Calculated properties

| compound | space group | theory | result |
|---|---|---|---|
| YZr5 | Cm | r2SCAN | PDOS(EF) of yttrium 4d orbitals per eV per atom of Y 0.45; PDOS(EF) of zirconium 4d orbitals per eV per atom of Zr 0.62 |
| HfZrAs2S2 | Imm2 | r2SCAN | PDOS(EF) of hafnium 5d orbitals per eV per atom of Hf 0.29; PDOS(EF) of zirconium 4d orbitals per eV per atom of Zr 0.34; PDOS(EF) of arsenic 4s orbitals per eV per atom of As 0.006; PDOS(EF) of arsenic 4p orbitals per eV per atom of As 0.15; PDOS(EF) of sulfur 3p orbitals per eV per atom of S 0.056 |
| Sc8Ti | I4/mmm | r2SCAN | PDOS(EF) of scandium 3d orbitals per eV per atom of Sc 0.89; PDOS(EF) of titanium 3d orbitals per eV per atom of Ti 0.67 |
| BaCaPtGa | Amm2 | r2SCAN | PDOS(EF) of barium 5d orbitals per eV per atom of Ba 0.55; PDOS(EF) of calcium 3d orbitals per eV per atom of Ca 0.31; PDOS(EF) of platinum 5d orbitals per eV per atom of Pt 0.21; PDOS(EF) of gallium 4s orbitals per eV per atom of Ga 0.032; PDOS(EF) of gallium 4p orbitals per eV per atom of Ga 0.81 |